First-principles data

crystal, symmetry, case, theory, remark, result, observed
Bi3O2S3, I4/mmm, -, r2SCAN+D4, -, enthalpy of formation -0.8 eV atom⁻¹, -
Pd2InF8, C2/m, -0.5% uniaxial strain along [010], HISS, -, density of electronic states g(E) within roughly 0.4 eV on either side of the Fermi level 0.106 states/eV per atom; elastic strain energy 0.154 meV atom⁻¹; uniaxial stress (tension positive) -0.687 GPa, -
Ba2PO3N, Pnma, electron carriers, HSE06 with spin–orbit coupling, -, thermopower at 600 K for a doping level of 1e+18 cm⁻³ -689 μV K⁻¹; thermopower at 600 K for a doping level of 1e+19 cm⁻³ -491 μV K⁻¹; thermopower at 600 K for a doping level of 1e+20 cm⁻³ -295 μV K⁻¹; thermopower at 600 K for a doping level of 1e+21 cm⁻³ -115 μV K⁻¹, -
Pb3CdS2Se2, R3m, "ε_[11-20] = -1.5%, uniaxial", r2SCAN, -, lowest zone-center optical phonon frequency (negative if imaginary) 35.74 cm-1, -
SrNiSi2O6, C2/c, -, r2SCAN+U, -, enthalpy of formation -2.9 eV atom⁻¹, -
MgO, -, Li replacing Mg paired with a Mg vacancy, PBE0, -, binding energy (positive = bound) for Li_Mg[0] + V_Mg[0] → (Li_Mg-V_Mg)[0] 1.25 eV; binding energy (positive = bound) for Li_Mg[-] + V_Mg[0] → (Li_Mg-V_Mg)[-] 0.35 eV; binding energy (positive = bound) for Li_Mg[-] + V_Mg[-] → (Li_Mg-V_Mg)[2-] -0.24 eV; binding energy (positive = bound) for Li_Mg[-] + V_Mg[2-] → (Li_Mg-V_Mg)[3-] -0.92 eV, -
Ni-diopside (CaNiSi2O6), -, for T = 600 K, r2SCAN+U, -, cubic force at classical thermal amplitudes (% of harmonic) 19; four-phonon percentage of the total scattering rate of heat-carrying phonons 12; tunnelling contribution as a percentage of thermal conductivity 19, -
Na4In3GaO8, R-3m, -, r2SCAN shifted to the HSE06 gap, -, real part of the refractive index at 589 nm with the electric field perpendicular to c 1.91; refractive index n_c at 589 nm 1.82, -
LaMnGa3, Pm-3m, "double counting: fixed, bands: pbesol, kelvin: 600", "PBEsol+DMFT at 600 K with a fixed double counting, paramagnetic", -, DMFT-calculated electronic gap of the paramagnet 0.0 eV; DMFT mass enhancement 1.60; γ_DMFT per f.u. 8.6 mJ/(mol K²); largest PM-state long-lived site magnetic moment along one axis calculated with DMFT 0.79 Bohr magnetons; largest DMFT instantaneous on-site magnetic moment (z component) 2.13 Bohr magnetons, -
L21 SmAu2In, -, -, r2SCAN, 4f levels left out, computed E_g (with SOC) 0.00 eV, -
LiAlGeO4, Imma, temperature: 300, Boltzmann equation in r2SCAN, -, "κ_l,avg (300 K, phonon BTE, r2SCAN) 25.75 W m-1 K-1; minimum over directions of the r2SCAN lattice thermal conductivity (LTC) at 300 K 23.2 W m-1 K-1; lattice thermal conductivity anisotropy ratio κ_max/κ_min at 300 K (BTE, r2SCAN) 1.25; average phonon broadening relative to mode frequency at 300 K from the BTE with the r2SCAN functional 0.85 %; coherence fraction κ_C/(κ_P + κ_C) at 300 K from r2SCAN BTE calculations 1.98 %", -
F-43m ZnSe(110) on F-43m GaAs(110), -, -, r2SCAN+rVV10 with HSE06 band edges, -, valence-band edge of ZnSe above that of GaAs -1.01 eV, "the interface of GaAs with ZnSe: valence band offset 0.96 eV (GaAs's edge is the higher, (110) face, ZnSe grown on GaAs at 300 °C, XPS)"